Computed values

## Cd2 Si1 Te4 in I-42m
r²SCAN results
frequency of the lowest Γ-point optical mode (negative values denote imaginary frequencies): 42.90 1/cm